Calculated properties

Task: estimate the r²SCAN result for Ti2SbN (P63/mmc).
Answer: mean Bader charge on titanium atoms 1.45 e, mean Bader charge on antimony atoms -0.96 e and mean Bader charge on nitrogen atoms -1.93 e

Q: What does r²SCAN give for CsRb2Np3O12 (R-3m)?
A: The mean Bader charge on cesium atoms is 0.88 e, the mean Bader charge on rubidium atoms is 0.92 e, the mean Bader charge on neptunium atoms is 2.96 e and the mean Bader charge on oxygen atoms is -0.97 e.

Q: What does r²SCAN give for τ-boride Hf2Co21B6?
A: The mean Bader charge on hafnium atoms is 1.64 e, the mean Bader charge on cobalt atoms is -0.01 e and the mean Bader charge on boron atoms is -0.52 e.

Task: estimate the r²SCAN result for tetragonal ZrPdGa2 (#123).
Answer: mean Bader charge on zirconium atoms 1.49 e, mean Bader charge on palladium atoms -0.95 e and mean Bader charge on gallium atoms -0.27 e

Task: estimate the r2SCAN+rVV10 result for TlI (Fm-3m).
Answer: mean Bader charge on thallium atoms 0.59 e and mean Bader charge on iodine atoms -0.59 e

Q: What does r²SCAN give for tetragonal Nb4AlB (#124)?
A: The mean Bader charge on niobium atoms is 0.48 e, the mean Bader charge on aluminum atoms is -0.46 e and the mean Bader charge on boron atoms is -1.48 e.

Q: What does r²SCAN give for monoclinic Ag2V2O7 (#12)?
A: The mean Bader charge on silver atoms is 1.13 e, the mean Bader charge on vanadium atoms is 2.27 e and the mean Bader charge on oxygen atoms is -0.97 e.

Task: estimate the r2SCAN+rVV10 result for rhombohedral Y4C2Se (#166).
Answer: mean Bader charge on yttrium atoms 1.54 e, mean Bader charge on carbon atoms -2.36 e and mean Bader charge on selenium atoms -1.44 e

Task: estimate the r²SCAN result for orthorhombic Y2Zn2In (#65).
Answer: mean Bader charge on yttrium atoms 1.53 e, mean Bader charge on zinc atoms -0.95 e and mean Bader charge on indium atoms -1.18 e

Q: What does r²SCAN give for EuZn2Si2 (I4/mmm)?
A: The mean Bader charge on europium atoms is 1.31 e, the mean Bader charge on zinc atoms is 0.05 e and the mean Bader charge on silicon atoms is -0.70 e.

Q: What does r2SCAN+U give for Li2MnRuO6 (C2)?
A: The mean Bader charge on lithium atoms is 0.91 e, the mean Bader charge on manganese atoms is 2.01 e, the mean Bader charge on ruthenium atoms is 2.23 e and the mean Bader charge on oxygen atoms is -1.01 e.

Task: estimate the r2SCAN+rVV10 result for Rb4OBrCl (Cmcm).
Answer: mean Bader charge on rubidium atoms 0.81 e, mean Bader charge on oxygen atoms -1.51 e, mean Bader charge on bromine atoms -0.85 e and mean Bader charge on chlorine atoms -0.88 e